Calculated properties

Task: estimate the r²SCAN+rVV10 result for monoclinic C$_4$H$_{10}$N$_2$O (#14).
Answer: energy above hull (E$_{hull}$) 53 meV atom⁻¹, crystal binding energy relative to isolated atoms 4.27 eV per atom and density ρ 1.32 g/cm3

Q: What does DFT (PBEsol) give for Os4Si3 (Pnma)?
A: The density ρ is 15.49 g/cm3, the E$_{hull}$ (compound itself excluded from the hull) is 80 meV atom⁻¹ and the electronic density of states at the Fermi level N(E$_F$) is 0.34 per eV per atom.

Task: estimate the DFT (r2SCAN) result for tetragonal Ag$_4$CaY$_5$ (#123).
Answer: ω$_p$ 3.33 eV, v$_F$,rms 3.98 ×10⁵ m/s, resistivity–mean free path product (ρλ) 19.4 ×10⁻¹⁶ Ω m², minimum plasma frequency 2.07 eV, ħω_p (max) 3.81 eV and resistivity–mean free path product along the best axis 15.1 ×10⁻¹⁶ Ω m²

Q: What does DFT (PBEsol) give for FeAl3Si2 (Pbcn)?
A: The ρ(300 K) for 8 nm × 8 nm wire is 41.8 uOhm cm.

Q: What does r²SCAN+U give for tetragonal Nb$_2$O$_6$V (#136)?
A: The total magnetic moment per atom is 0.00 μ_B/atom.

Task: estimate the DFT (PBEsol) result for InPd2SnBi (C2/m).
Answer: mean atomic volume 22.1 Å³/atom

Q: What does DFT (r2SCAN) give for Mn2CoIr (I-4m2)?
A: The compression modulus is 157 GPa.

Task: estimate the r²SCAN with spin–orbit coupling result for electrons in cubic O$_4$SrY$_2$ (#227).
Answer: (PF/τ)_max (300 K) 4.8 ×10¹⁰ W/(m K² s), (PF/τ)_max (600 K) 17 ×10¹⁰ W/(m K² s) and (PF/τ)_max (900 K) 34 ×10¹⁰ W/(m K² s)

Q: What does r²SCAN+rVV10 give for orthorhombic GeSe$_2$Sr (#62)?
A: The total magnetic moment per atom is 0.00 μ_B/atom.

Task: estimate the HSE06+BSE result for Mg5ZnO6 (P2/m).
Answer: binding energy E$_{bind}$ of the lowest momentum-direct exciton 0.672 eV and index of refraction at 589 nm (excitons included) 1.797

Task: estimate the DFT (LDA) result for tetragonal Au$_2$Cu$_3$ (#139) (under an applied pressure of 3 GPa) (remark: without LO-TO splitting).
Answer: ω$_{max}$(Γ) 248 cm^-1

Q: What does DFT (r2SCAN) give for hexagonal Ba$_3$O$_9$Ru$_2$Y (#194)?
A: The principal EFG component V$_{zz}$ at the Y site is 0.56 ×10²¹ V/m², the η of the EFG at Y is 0.00, the principal EFG component V$_{zz}$ at the Ru site is -9.57 ×10²¹ V/m², the η of the EFG at Ru is 0.00, the absolute value of the nuclear quadrupole coupling constant of ruthenium is 106 MHz and the Ru NQR frequency ν$_{NQR}$ (highest line) is 31.9 MHz.